Computed values

compound & symmetry & functional & remark & percentage fall in electron velocity from its maximum on doubling the field at 600 K [%] & electron v$_{d}$,max (600 K) [10⁷ cm/s] & field strength at which the electron drift velocity rises to 90% of its maximum (T = 600 K) [kV/cm] & electron drift mobility in the field direction from Monte Carlo simulation at 600 K [cm²/Vs] & electric field at peak electron drift velocity at 600 K [kV/cm] & average carrier energy for electrons at 600 K under a 100 kV/cm applied field [eV] \\
\hline
HgCd$_{2}$O$_{3}$ & R$\bar{3}$m & ensemble Monte Carlo (on r²SCAN's valleys corrected by HSE06) & with imaginary phonons left out, with the atoms held under strain & 37 & 1.647 & 120 & 130 & 150 & 0.173 \\